First-principles data

| compound | symmetry | case | theory | remark | result |
|---|---|---|---|---|---|
| Sn3VBr8 | R-3m | - | r2SCAN+U+rVV10 | - | energy above hull (E_hull) 57 meV per atom; density 4.50 g/cm^3; formation energy E_f calculated with spin–orbit coupling (SOC) -0.859 eV/atom |
| monoclinic Sc₆SnGeTe₄ | C2/m | - | r²SCAN | - | average nearest-neighbor distance at the 6-coordinate Te site 2.990 angstrom |
| WC-type niobium(III) nitride | P-6m2 | - | r2SCAN + spin-orbit coupling | The undoped crystal's own electrons and holes change the coefficient by 10 μV/K or more up to 10²⁰ per cm³ at 300 K, up to 10²¹ at 600 K and up to 10²¹ at 900 K, and the second set's often at heavier doping and lower temperature too. Those values hang on the overlap, and on giving electrons and holes the same relaxation time. r2SCAN can close a real gap. HSE06 gives these bands no gap | intrinsic σ/τ along the a axis at room temperature 36 ×10¹⁸ per Ω m s; intrinsic σ/τ along the a axis at 600 K 40 ×10¹⁸ per Ω m s; intrinsic σ/τ along the a axis at 900 K 46 ×10¹⁸ per Ω m s; intrinsic electrical conductivity in the c direction divided by the relaxation time at room temperature 24 ×10¹⁸ per Ω m s; intrinsic electrical conductivity in the c direction divided by the relaxation time at 600 K 26 ×10¹⁸ per Ω m s; intrinsic electrical conductivity in the c direction divided by the relaxation time at 900 K 30 ×10¹⁸ per Ω m s |
| gallium aluminum selenide GaAlSe₃ | - | neutral Al on the Ga site (Al_Ga) in a sheet, 60-atom cell | r²SCAN | - | valence band maximum below the vacuum level 6.46 eV |
| orthorhombic chromium gallium carbide Cr₃GaC | Cmcm | - | r²SCAN | - | density of states at the Fermi level 0.57 per eV per atom |
| melanothallite (Cu₂OCl₂) | - | neutral Cu monovacancy (V_Cu) | r²SCAN | - | change in total cell magnetization due to one vacancy 1 μB |
| AgSiP | R3m | - | r²SCAN | without LO-TO splitting | top zone-centre optical mode 527 cm-1 |
| monoclinic cadmium mercury telluride Cd₃Hg₅Te₈ | Cm | - | r²SCAN | - | a-axis length 30.43 angstrom; lattice constant b 4.647 angstrom; c 8.048 angstrom |
| monoclinic calcium niobium molybdenum oxide Ca₂NbMoO₆ | P2₁/c | - | r2SCAN+U | - | heat of formation -3.02 eV/atom |
| orthorhombic potassium copper phosphate (KCuPO₄) | Cmce | - | r²SCAN | - | K phonon band center 120 cm-1; Cu phonon band center 215 cm-1; P phonon band center 624 cm-1; O phonon band center 500 cm-1 |
| tetragonal barium lanthanum indium oxide BaLa₂In₂O₇ | P4₂/mnm | - | r²SCAN | - | Ba phonon band center 91 cm-1; La phonon band center 134 cm-1; In phonon band center 185 cm-1; O phonon band center 347 cm-1 |
| aluminium arsenide (AlAs) | - | substitutional O impurity at the As site (O_As) | HSE | - | (0/-) acceptor level above the valence band 1.50 eV; (0/-) acceptor level below the conduction band 0.60 eV |
| tetragonal silver gold tin telluride Ag₂AuSnTe₄ | I-42m | - | r2SCAN+rVV10 | - | density of states at the Fermi level 0.46 per eV per atom |
| rhombohedral lithium radium antimonide Li₄RaSb₂ | R-3m | - | GGA-PBEsol | - | heat of formation -0.75 eV/atom |
| YRuRhB2 | I-4m2 | - | r²SCAN | - | V_zz at the Rh nucleus 13.4 ×10²¹ V/m²; EFG asymmetry parameter η at the Rh site 0.00; V_zz at the B nucleus 1.25 ×10²¹ V/m²; EFG asymmetry parameter η at the B site 0.34; unsigned quadrupole coupling constant (QCC) of B 1.23 MHz; highest nuclear quadrupole resonance frequency of boron 0.627 MHz |
| monoclinic Cu₂HgSiTe₂S₂ | C2 | Si monovacancy (V_Si), in the growth that favours it most | r2SCAN with HSE06 band edges | - | energy of formation for net charge +2 with the electron chemical potential at the VBM 1.79 eV; energy of formation for net charge +1 with the electron chemical potential at the VBM 2.36 eV; energy of formation for net charge 0 with the electron chemical potential at the VBM 2.11 eV; energy of formation for net charge -2 with the electron chemical potential at the VBM 3.39 eV; energy of formation for net charge -3 with the electron chemical potential at the VBM 4.57 eV; energy of formation for net charge -4 with the electron chemical potential at the VBM 5.94 eV |